Computed values

| Crystal | Space group | System | Theory | Result |
|---|---|---|---|---|
| Y3Pt4Ge6 | P2_1/m, monoclinic | - | DFT-r2SCAN | volume 19.0 Å³ per atom |
| Co5Te8 | P-3m1 | - | DFT-r2SCAN | magnetic moment 0.20 μB per atom |
| Gd3Pt | Pnma, orthorhombic | (010) surface plane | DFT-r2SCAN | work function 2.63 eV |
| SrFe2(P2O7)2 | P-1, triclinic | - | r2SCAN+U and HSE06 | static dielectric constant 10.5 |